Simulation summary

crystal & symmetry & functional & result \\
\hline
triclinic SrWF$_6$ & P$\bar{1}$, #2 & r2SCAN+U & electron density of states mass 21 m_e; effective density of conduction states at 300 K 2.4e+21 per cm³; distance to the next conduction band of its spin 0.99 eV; hole density of states mass 24 m_e; effective density of valence states at 300 K 2.9e+21 per cm³; distance to the next valence band of its spin 0.13 eV \\
orthorhombic FrZnCmTe$_3$ & Cmcm, #63 & r2SCAN+rVV10 & electron density of states mass 0.77 m_e; effective density of conduction states at 300 K 1.7e+19 per cm³; distance to the next conduction band of its spin 0.05 eV; hole mass 0.59 m_e; hole density of states mass 1.1 m_e; effective density of valence states at 300 K 2.8e+19 per cm³ \\
CaMnO3 & Pnma & r2SCAN+U & electron density of states mass 1.9 m_e; effective density of conduction states at 300 K 6.4e+19 per cm³; distance to the next conduction band of its spin 0.00 eV; hole mass 6.2 m_e; hole density of states mass 20 m_e; effective density of valence states at 300 K 2.2e+21 per cm³ \\
tetragonal C$_{14}$H$_{12}$O$_8$Zn$_2$ & I4$_1$/a, #88 & r2SCAN+rVV10 & electron density of states mass 4.5 m_e; effective density of conduction states at 300 K 2.4e+20 per cm³; distance to the next conduction band 0.00 eV; hole mass 4.2 m_e; hole density of states mass 7.4 m_e; effective density of valence states at 300 K 5e+20 per cm³ \\
tetragonal AgH$_4$F$_5$ & I4$_1$/a, #88 & r2SCAN & electron density of states mass 0.64 m_e; effective density of conduction states at 300 K 1.3e+19 per cm³; distance to the next conduction band 3.01 eV; hole mass 29 m_e; hole density of states mass 21 m_e; effective density of valence states at 300 K 2.3e+21 per cm³ \\
monoclinic C$_{13}$H$_{19}$ClO$_4$ & P2$_1$, #4 & r2SCAN+rVV10 & electron density of states mass 4.4 m_e; effective density of conduction states at 300 K 2.3e+20 per cm³; distance to the next conduction band 0.16 eV; hole mass 13 m_e; hole density of states mass 11 m_e; effective density of valence states at 300 K 9.1e+20 per cm³ \\
monoclinic Cs$_3$KNp$_2$Se$_6$ & C2/m, #12 & r2SCAN+rVV10 & electron density of states mass 14 m_e; effective density of conduction states at 300 K 1.4e+21 per cm³; distance to the next conduction band of its spin 0.10 eV; hole mass 1.9 m_e; hole density of states mass 2.1 m_e; effective density of valence states at 300 K 7.9e+19 per cm³ \\
monoclinic C$_2$H$_6$BaN$_8$O$_4$ & C2/c, #15 & r2SCAN+rVV10 & electron density of states mass 6.8 m_e; effective density of conduction states at 300 K 4.4e+20 per cm³; distance to the next conduction band 0.08 eV; hole mass 5.7 m_e; hole density of states mass 7.0 m_e; effective density of valence states at 300 K 4.7e+20 per cm³ \\